tetragonal CoPtTi2 [P4/mmm] by r2SCAN → energy above the convex hull 81 meV/atom, E_coh per atom 5.57 eV/atom, DOS at E_F 0.61 per eV per atom, γ_band 5.72 mJ/(mol K²), ρ_calc 10.09 g/cm³, spin-orbit-corrected formation energy per atom -0.620 eV/atom
Ti2PdIn [P4/mmm] by r2SCAN → energy above the convex hull 25 meV/atom, E_coh per atom 4.37 eV/atom, DOS at E_F 0.49 per eV per atom, γ_band 4.60 mJ/(mol K²), ρ_calc 7.58 g/cm³
orthorhombic GeLa6Se4 [Cmcm] by r2SCAN+rVV10 → energy above the convex hull 68 meV/atom, E_coh per atom 5.48 eV/atom, DOS at E_F 0.57 per eV per atom, γ_band 14.9 mJ/(mol K²), ρ_calc 6.23 g/cm³
tetragonal Ca2In5Mg [I4/mmm] by r2SCAN → energy above the convex hull 85 meV/atom, E_coh per atom 2.63 eV/atom, DOS at E_F 0.40 per eV per atom, γ_band 7.60 mJ/(mol K²), ρ_calc 5.57 g/cm³
K3LiZn2F9 [P-3m1] by r2SCAN → energy above the convex hull 0.0 meV/atom, E_coh per atom 3.74 eV/atom, DOS at E_F 0.19 per eV per atom, γ_band 6.6 mJ/(mol K²), ρ_calc 3.71 g/cm³
ScPt2Au [I-4m2] by r2SCAN → energy above the convex hull 80 meV/atom, E_coh per atom 5.61 eV/atom, DOS at E_F 0.26 per eV per atom, γ_band 2.44 mJ/(mol K²), ρ_calc 15.9 g/cm³, spin-orbit-corrected formation energy per atom -0.891 eV/atom
monoclinic NiO2Se [Pm] by r2SCAN+U → energy above the convex hull 328 meV/atom, DOS at E_F 0.10 per eV per atom, γ_band 0.96 mJ/(mol K²), ρ_calc 5.27 g/cm³
Ca2Cu5Zn5 [Pmmm] by r2SCAN → energy above the convex hull 4 meV/atom, E_coh per atom 2.80 eV/atom, DOS at E_F 0.36 per eV per atom, γ_band 10.1 mJ/(mol K²), ρ_calc 6.33 g/cm³
tetragonal AgCu7 [P4/mmm] by r2SCAN → energy above the convex hull 50 meV/atom, E_coh per atom 3.72 eV/atom, DOS at E_F 0.29 per eV per atom, γ_band 5.44 mJ/(mol K²), ρ_calc 9.39 g/cm³
Ca3Ag3Ga8 [Immm] by r2SCAN → energy above the convex hull 0.0 meV/atom, E_coh per atom 3.11 eV/atom, DOS at E_F 0.26 per eV per atom, γ_band 8.5 mJ/(mol K²), ρ_calc 6.14 g/cm³
Eu3Po(SO4)4 [Pm] by r2SCAN → energy above the convex hull 76 meV/atom, E_coh per atom 4.76 eV/atom, DOS at E_F 0.64 per eV per atom, γ_band 36.0 mJ/(mol K²), ρ_calc 4.94 g/cm³
orthorhombic Au3La [Pmmn] by r2SCAN → energy above the convex hull 36 meV/atom, E_coh per atom 4.29 eV/atom, DOS at E_F 0.28 per eV per atom, γ_band 2.64 mJ/(mol K²), ρ_calc 13.45 g/cm³, spin-orbit-corrected formation energy per atom -0.724 eV/atom
rhombohedral Am6O12Sc [R-3] by r2SCAN → energy above the convex hull 15 meV/atom, E_coh per atom 6.00 eV/atom, DOS at E_F 0.52 per eV per atom, γ_band 23.6 mJ/(mol K²), ρ_calc 10.35 g/cm³, spin-orbit-corrected formation energy per atom -3.353 eV/atom
Nb5Ni [Cmmm] by r2SCAN → energy above the convex hull 81 meV/atom, E_coh per atom 6.14 eV/atom, DOS at E_F 0.90 per eV per atom, γ_band 12.66 mJ/(mol K²), ρ_calc 8.64 g/cm³
orthorhombic Au2CuZn6 [Immm] by r2SCAN → energy above the convex hull 66 meV/atom, E_coh per atom 2.28 eV/atom, DOS at E_F 0.29 per eV per atom, γ_band 6.12 mJ/(mol K²), ρ_calc 9.95 g/cm³, spin-orbit-corrected formation energy per atom -0.116 eV/atom
rhombohedral Ag3F3O3Se [R3] by r2SCAN → energy above the convex hull 86 meV/atom, E_coh per atom 3.09 eV/atom, DOS at E_F 0.05 per eV per atom, γ_band 1.1 mJ/(mol K²), ρ_calc 6.37 g/cm³
trigonal Al2GaNi2 [P-3m1] by r2SCAN → energy above the convex hull 10 meV/atom, E_coh per atom 4.43 eV/atom, DOS at E_F 0.25 per eV per atom, γ_band 2.95 mJ/(mol K²), ρ_calc 5.91 g/cm³
tetragonal CuPt4Sb3Sr2 [P-4m2] by r2SCAN → energy above the convex hull 5 meV/atom, E_coh per atom 4.58 eV/atom, DOS at E_F 0.38 per eV per atom, γ_band 9.1 mJ/(mol K²), ρ_calc 10.42 g/cm³, spin-orbit-corrected formation energy per atom -0.762 eV/atom
tetragonal Au5GeMg4 [P4/mmm] by r2SCAN → energy above the convex hull 70 meV/atom, E_coh per atom 3.22 eV/atom, DOS at E_F 0.26 per eV per atom, γ_band 6.1 mJ/(mol K²), ρ_calc 10.88 g/cm³, spin-orbit-corrected formation energy per atom -0.444 eV/atom
orthorhombic Co3Mn4Ru [Pmmm] by r2SCAN → energy above the convex hull 88 meV/atom, E_coh per atom 4.27 eV/atom, DOS at E_F 0.76 per eV per atom, γ_band 14.32 mJ/(mol K²), ρ_calc 8.60 g/cm³
tetragonal Co2InV [P4/mmm] by r2SCAN → energy above the convex hull 24 meV/atom, E_coh per atom 4.19 eV/atom, DOS at E_F 0.50 per eV per atom, γ_band 4.72 mJ/(mol K²), ρ_calc 8.66 g/cm³
orthorhombic MnSbSe5Sr2 [Cmc21] by r2SCAN+rVV10 → energy above the convex hull 59 meV/atom, E_coh per atom 3.93 eV/atom, DOS at E_F 0.36 per eV per atom, γ_band 7.65 mJ/(mol K²), ρ_calc 5.18 g/cm³, spin-orbit-corrected formation energy per atom -1.302 eV/atom
hexagonal Cu9DyMg2 [P63/mmc] by r2SCAN → energy above the convex hull 0.0 meV/atom, DOS at E_F 0.37 per eV per atom, γ_band 10.6 mJ/(mol K²), ρ_calc 7.64 g/cm³
tetragonal Pd14SnY [P4/mmm] by r2SCAN → energy above the convex hull 25 meV/atom, E_coh per atom 4.38 eV/atom, DOS at E_F 0.96 per eV per atom, γ_band 36.3 mJ/(mol K²), ρ_calc 11.19 g/cm³, spin-orbit-corrected formation energy per atom -0.334 eV/atom